DFT results

| compound | symmetry | case | method | density of electronic states g(E) within roughly 0.4 eV on either side of the Fermi level [states/eV per atom] |
|---|---|---|---|---|
| ZnSc2Mg | Fm-3m | Li_Zn center, on 1 of 8 sublattice sites | vdW-DF | 1.029 |